Simulation summary

With DFT-r2SCAN, we obtain for the Mn-Fe-Pt compound Mn₆FePt (space group P4/mmm) a bulk modulus B of 110 GPa.
With DFT-r2SCAN, we obtain for the Sc-Ni-Al compound Sc₁₁Ni₄Al₉ (space group Cmmm) a nearest-neighbour bond length d(Sc–Ni) of 2.55 Å, a nearest-neighbour bond length d(Ni–Al) of 2.70 Å and a nearest-neighbour bond length d(Sc–Al) of 2.88 Å.
Calculations on potassium silver zirconium selenide (KAgZrSe₃) (space group Cmcm) with DFT-HSE06 yield a computed energy band gap of 1.1 eV.
With DFT-HSE06, we obtain for potassium manganese uranium sulfide (KMnUS₃) (space group Cmcm) a computed single-spin-channel band gap of 3.54 eV.